Calculated properties

[r²SCAN+U shifted to the HSE06 gap] CsGeVF6 [P1]: threshold energy for direct absorption of 1 per micrometer = 5.73 eV, calculated offset of the absorption onset above the band gap = 1.95 eV, threshold energy for direct absorption of 10 per micrometer = 7.21 eV, absorption coefficient at 589 nm from direct transitions = 0.00 per μm, ideal solar cell efficiency for a 0.5 μm thick absorber with direct absorption only = 0.0 %
[r2SCAN] BaGa5Si3 [Cm]: volume = 21 A^3/atom
[r2SCAN] K3Mn2O8 [R-3m], (0001) surface, ending in K over 3 O: E_vac − EF = 3.8 eV
[r²SCAN+rVV10] rhombohedral gallium neptunium chloride (GaNpCl4) [R-3m]: hull distance = 126 meV per atom, cohesive energy (E_coh) = 4.08 eV atom⁻¹, ρ = 4.54 g/cc, E_form (SOC) = -1.832 eV atom⁻¹
[r²SCAN+rVV10] cubic GeTe(110)/perovskite PrScO3(001) interface: interfacial work of separation = 1.07 J m⁻², minimum interfacial distance = 1.90 Å, interface dipole Δ = 1.78 eV
[RPA@r²SCAN] tetragonal Ti2Ta2Ru intermetallic [I4/mmm]: enthalpy of formation = -0.2 eV atom⁻¹
[r2SCAN] Ca0.2Sr1.8CuO3 [Immm], random solid solution: average sphere-integrated spin moment magnitude per Cu atom = 0.46 μ_B
[HSE06] zinc blende silicon carbide, vacancy–phosphorus defect pair (V_Si–P_Si) (remark: P_Si–v_Si(+1) can rearrange into a lower defect; P_Si–v_Si can rearrange into a lower defect; another spin is within 0.1 eV): total magnetic moment in charge state +1 = 0 μ_B
[r2SCAN] monoclinic CdInGaGeN4 [Pc]: rigidity modulus = 77 GPa, Young modulus = 201 GPa
[r²SCAN + spin-orbit coupling] WMo2Te4Se2 [P3m1], holes (remark: The undoped crystal's own electrons and holes change the coefficient by 10 μV/K or more up to 10¹⁹ per cm³ at 600 K and up to 10²⁰ at 900 K, and the second set's often at heavier doping and lower temperature too. Those values, of which some even have their sign reversed, hang on the gap, and on giving electrons and holes the same relaxation time. r2SCAN usually makes a gap too narrow. HSE06 gives these bands a gap of 0.71 eV): Seebeck coefficient at 300 K and a carrier concentration of 1e+18 cm⁻³ = 538 uV/K, Seebeck coefficient at 300 K and a carrier concentration of 1e+19 cm⁻³ = 340 uV/K, Seebeck coefficient at 300 K and a carrier concentration of 1e+20 cm⁻³ = 147 uV/K, Seebeck coefficient at 300 K and a carrier concentration of 1e+21 cm⁻³ = 52 uV/K
[r2SCAN] Y4N3F [Cmmm]: B0 = 144 GPa
[HSE06] m-hafnium oxide, nitrogen–sulfur defect pair (N_i–S_O) (remark: S_O–N_i(+6) may not be converged; S_O–N_i can rearrange into a lower defect; a level of S_O–N_i may be missing): metastable E(7+/6+) - E_VBM = 0.29 eV, metastable E_CBM - E(7+/6+) = 5.39 eV
[r2SCAN] orthorhombic ordered Mg0.75Cd0.25O [Pmn21]: 0 K compliance matrix element S11 = 9.15 1/TPa, 0 K compliance matrix element S22 = 9.15 1/TPa, 0 K compliance matrix element S33 = 10.3 1/TPa, 0 K compliance matrix element S12 = -3.27 1/TPa, 0 K compliance matrix element S13 = -3.41 1/TPa, 0 K compliance matrix element S23 = -3.33 1/TPa
[r2SCAN] monoclinic Rh4SiAs3 [Pm] (remark: metallic, and in good metals electrons carry most of the heat): bulk/shear modulus ratio = 2.34, longitudinal acoustic velocity = 5.58 km/s, S-wave velocity VS = 2.91 km/s, average speed of sound = 3.26 km/s, Debye temperature θD = 392 K, κL,min = 1.0 W/m·K
[r2SCAN] tetragonal ordered Ga0.6In0.4Bi [I-4m2], +0.8% biaxial strain in the (100) plane: lowest optical phonon frequency at Γ (imaginary shown as negative) = 26.45 cm-1
[r2SCAN] orthorhombic palladium platinum antimonide (Pd3Pt2Sb) [Cmmm]: DOS at EF = 0.63 per eV per atom